- CdNa<sub>4</sub>S<sub>3</sub> in Imm2: r²SCAN total magnetic moment per formula unit 0.00 μB
- AtFeNa<sub>2</sub>O<sub>6</sub> in P2<sub>1</sub>/c: r2SCAN+U total spin moment 0.00 μB per formula unit
- Fe<sub>3</sub>HfP<sub>2</sub> in C2/m: r²SCAN net moment per formula unit 0.38 μB
- Na<sub>4</sub>Ni<sub>7</sub>O<sub>16</sub> in P-1: r2SCAN+U total spin moment 0.00 μB per formula unit